DFT results

r2SCAN gives Cu3S3SeV [R3m] a constant-volume heat capacity at 50 K of 45.6 J/(mol K), a constant-volume heat capacity at 100 K of 101.6 J/(mol K), a constant-volume heat capacity at 200 K of 158.4 J/(mol K), a constant-volume heat capacity at 298 K of 178.4 J/(mol K), a constant-volume heat capacity at 600 K of 193.6 J/(mol K) and a constant-volume heat capacity at 1000 K of 197.6 J/(mol K).
r2SCAN+U predicts that NiTa2O6 [P42/mnm] has a constant-volume heat capacity at 50 K of 26.1 J/(mol K), a constant-volume heat capacity at 100 K of 68.4 J/(mol K), a constant-volume heat capacity at 200 K of 134.1 J/(mol K), a constant-volume heat capacity at 298 K of 169.2 J/(mol K), a constant-volume heat capacity at 600 K of 207.0 J/(mol K) and a constant-volume heat capacity at 1000 K of 217.8 J/(mol K).
r2SCAN predicts that Cr4CuFeS8 [F-43m] has a constant-volume heat capacity at 50 K of 45 J/(mol K), a constant-volume heat capacity at 100 K of 148 J/(mol K), a constant-volume heat capacity at 200 K of 267 J/(mol K), a constant-volume heat capacity at 298 K of 308 J/(mol K), a constant-volume heat capacity at 600 K of 339 J/(mol K) and a constant-volume heat capacity at 1000 K of 346 J/(mol K).
r2SCAN predicts that AgCaF6La [P3] has a constant-volume heat capacity at 50 K of 43.2 J/(mol K), a constant-volume heat capacity at 100 K of 109.8 J/(mol K), a constant-volume heat capacity at 200 K of 179.1 J/(mol K), a constant-volume heat capacity at 298 K of 201.6 J/(mol K), a constant-volume heat capacity at 600 K of 218.7 J/(mol K) and a constant-volume heat capacity at 1000 K of 222.3 J/(mol K).
r2SCAN+U predicts that InCr(BO3)2 [R-3] has a constant-volume heat capacity at 50 K of 12 J/(mol K), a constant-volume heat capacity at 100 K of 48 J/(mol K), a constant-volume heat capacity at 200 K of 112 J/(mol K), a constant-volume heat capacity at 298 K of 152 J/(mol K), a constant-volume heat capacity at 600 K of 210 J/(mol K) and a constant-volume heat capacity at 1000 K of 233 J/(mol K).
r2SCAN predicts that B2 HgPr has a constant-volume heat capacity at 50 K of 36.4 J/(mol K), a constant-volume heat capacity at 100 K of 45.6 J/(mol K), a constant-volume heat capacity at 200 K of 48.8 J/(mol K), a constant-volume heat capacity at 298 K of 49.4 J/(mol K), a constant-volume heat capacity at 600 K of 49.8 J/(mol K) and a constant-volume heat capacity at 1000 K of 49.8 J/(mol K).
r2SCAN+rVV10 gives BaCuSb [P63/mmc] a constant-volume heat capacity at 50 K of 38.1 J/(mol K), a constant-volume heat capacity at 100 K of 61.2 J/(mol K), a constant-volume heat capacity at 200 K of 71.1 J/(mol K), a constant-volume heat capacity at 298 K of 72.9 J/(mol K), a constant-volume heat capacity at 600 K of 74.4 J/(mol K) and a constant-volume heat capacity at 1000 K of 74.7 J/(mol K).
r2SCAN predicts that Ag2CaO12P4 [P4/nbm] has a constant-volume heat capacity at 50 K of 68 J/(mol K), a constant-volume heat capacity at 100 K of 148 J/(mol K), a constant-volume heat capacity at 200 K of 253 J/(mol K), a constant-volume heat capacity at 298 K of 315 J/(mol K), a constant-volume heat capacity at 600 K of 408 J/(mol K) and a constant-volume heat capacity at 1000 K of 446 J/(mol K).
r2SCAN predicts that InPdTh [P-62m] has a constant-volume heat capacity at 50 K of 39.0 J/(mol K), a constant-volume heat capacity at 100 K of 61.8 J/(mol K), a constant-volume heat capacity at 200 K of 71.1 J/(mol K), a constant-volume heat capacity at 298 K of 73.2 J/(mol K), a constant-volume heat capacity at 600 K of 74.4 J/(mol K) and a constant-volume heat capacity at 1000 K of 74.7 J/(mol K).
r2SCAN gives BaO5Sm2Zn [Pnma] a constant-volume heat capacity at 50 K of 43.2 J/(mol K), a constant-volume heat capacity at 100 K of 98.1 J/(mol K), a constant-volume heat capacity at 200 K of 163.8 J/(mol K), a constant-volume heat capacity at 298 K of 190.8 J/(mol K), a constant-volume heat capacity at 600 K of 215.1 J/(mol K) and a constant-volume heat capacity at 1000 K of 220.5 J/(mol K).
r2SCAN predicts that Ag4Bi2O5 [Pnna] has a constant-volume heat capacity at 50 K of 97 J/(mol K), a constant-volume heat capacity at 100 K of 152 J/(mol K), a constant-volume heat capacity at 200 K of 211 J/(mol K), a constant-volume heat capacity at 298 K of 240 J/(mol K), a constant-volume heat capacity at 600 K of 264 J/(mol K) and a constant-volume heat capacity at 1000 K of 271 J/(mol K).
r2SCAN+rVV10 gives GaTe [R3m] a constant-volume heat capacity at 50 K of 20.6 J/(mol K), a constant-volume heat capacity at 100 K of 36.0 J/(mol K), a constant-volume heat capacity at 200 K of 45.4 J/(mol K), a constant-volume heat capacity at 298 K of 47.8 J/(mol K), a constant-volume heat capacity at 600 K of 49.4 J/(mol K) and a constant-volume heat capacity at 1000 K of 49.6 J/(mol K). Measurements on GaTe (C2/m) find a heat capacity of 11.816 cal/(mol K) (298 K).
r2SCAN gives AsPdS [P2_13] a constant-volume heat capacity at 50 K of 16.5 J/(mol K), a constant-volume heat capacity at 100 K of 42.0 J/(mol K), a constant-volume heat capacity at 200 K of 63.0 J/(mol K), a constant-volume heat capacity at 298 K of 69.0 J/(mol K), a constant-volume heat capacity at 600 K of 73.2 J/(mol K) and a constant-volume heat capacity at 1000 K of 74.4 J/(mol K).
r2SCAN gives HgBeSe2 [I-42d] a constant-volume heat capacity at 50 K of 34.8 J/(mol K), a constant-volume heat capacity at 100 K of 58.8 J/(mol K), a constant-volume heat capacity at 200 K of 80.4 J/(mol K), a constant-volume heat capacity at 298 K of 89.2 J/(mol K), a constant-volume heat capacity at 600 K of 96.8 J/(mol K) and a constant-volume heat capacity at 1000 K of 98.8 J/(mol K).
r2SCAN+rVV10 predicts that AsIn3P2 [Cc] has a constant-volume heat capacity at 50 K of 47.4 J/(mol K), a constant-volume heat capacity at 100 K of 87.0 J/(mol K), a constant-volume heat capacity at 200 K of 125.4 J/(mol K), a constant-volume heat capacity at 298 K of 137.4 J/(mol K), a constant-volume heat capacity at 600 K of 146.4 J/(mol K) and a constant-volume heat capacity at 1000 K of 148.2 J/(mol K).
r2SCAN+U gives BaO14P4V2 [P-1] a constant-volume heat capacity at 50 K of 50 J/(mol K), a constant-volume heat capacity at 100 K of 132 J/(mol K), a constant-volume heat capacity at 200 K of 258 J/(mol K), a constant-volume heat capacity at 298 K of 336 J/(mol K), a constant-volume heat capacity at 600 K of 449 J/(mol K) and a constant-volume heat capacity at 1000 K of 494 J/(mol K).
r2SCAN+U gives FMn3O12Sr5 [P6_3/m] a constant-volume heat capacity at 50 K of 97 J/(mol K), a constant-volume heat capacity at 100 K of 223 J/(mol K), a constant-volume heat capacity at 200 K of 351 J/(mol K), a constant-volume heat capacity at 298 K of 414 J/(mol K), a constant-volume heat capacity at 600 K of 485 J/(mol K) and a constant-volume heat capacity at 1000 K of 508 J/(mol K).
r2SCAN gives Ag3LaP2S8 [C2/c] a constant-volume heat capacity at 50 K of 113 J/(mol K), a constant-volume heat capacity at 100 K of 196 J/(mol K), a constant-volume heat capacity at 200 K of 276 J/(mol K), a constant-volume heat capacity at 298 K of 309 J/(mol K), a constant-volume heat capacity at 600 K of 337 J/(mol K) and a constant-volume heat capacity at 1000 K of 344 J/(mol K).
r2SCAN gives ordered Hf0.5Zr0.5O2 [I4_1/a] a constant-volume heat capacity at 50 K of 9.3 J/(mol K), a constant-volume heat capacity at 100 K of 23.7 J/(mol K), a constant-volume heat capacity at 200 K of 44.7 J/(mol K), a constant-volume heat capacity at 298 K of 56.7 J/(mol K), a constant-volume heat capacity at 600 K of 69.0 J/(mol K) and a constant-volume heat capacity at 1000 K of 72.6 J/(mol K).
r2SCAN+U+rVV10 gives TiCl3 [C2/c] a constant-volume heat capacity at 50 K of 25.2 J/(mol K), a constant-volume heat capacity at 100 K of 55.2 J/(mol K), a constant-volume heat capacity at 200 K of 82.4 J/(mol K), a constant-volume heat capacity at 298 K of 91.2 J/(mol K), a constant-volume heat capacity at 600 K of 97.6 J/(mol K) and a constant-volume heat capacity at 1000 K of 98.8 J/(mol K). Experimentally, TiCl3 (α, R-3) has a heat capacity of 97.2 J/(mol K) (298 K).
r2SCAN+U gives CoCuF6Fe [P4_2nm] a constant-volume heat capacity at 50 K of 35.1 J/(mol K), a constant-volume heat capacity at 100 K of 96.3 J/(mol K), a constant-volume heat capacity at 200 K of 167.4 J/(mol K), a constant-volume heat capacity at 298 K of 194.4 J/(mol K), a constant-volume heat capacity at 600 K of 216.0 J/(mol K) and a constant-volume heat capacity at 1000 K of 221.4 J/(mol K).
r2SCAN gives AlFeS7Tb3 [P6_3] a constant-volume heat capacity at 50 K of 73 J/(mol K), a constant-volume heat capacity at 100 K of 162 J/(mol K), a constant-volume heat capacity at 200 K of 244 J/(mol K), a constant-volume heat capacity at 298 K of 271 J/(mol K), a constant-volume heat capacity at 600 K of 292 J/(mol K) and a constant-volume heat capacity at 1000 K of 296 J/(mol K).
r2SCAN predicts that Fe4Mn8Y [Cm] has a constant-volume heat capacity at 50 K of 64 J/(mol K), a constant-volume heat capacity at 100 K of 186 J/(mol K), a constant-volume heat capacity at 200 K of 278 J/(mol K), a constant-volume heat capacity at 298 K of 302 J/(mol K), a constant-volume heat capacity at 600 K of 318 J/(mol K) and a constant-volume heat capacity at 1000 K of 322 J/(mol K).
r2SCAN gives CoRu7 [P-6m2] a constant-volume heat capacity at 50 K of 30.4 J/(mol K), a constant-volume heat capacity at 100 K of 108.0 J/(mol K), a constant-volume heat capacity at 200 K of 168.8 J/(mol K), a constant-volume heat capacity at 298 K of 184.8 J/(mol K), a constant-volume heat capacity at 600 K of 196.0 J/(mol K) and a constant-volume heat capacity at 1000 K of 198.4 J/(mol K).